Computed values

Task: estimate the HSE06 with spin-orbit coupling result for HgSb2 (P-3m1, trigonal).
Answer: HSE06 energy gap without minus with spin-orbit interaction 0.00 eV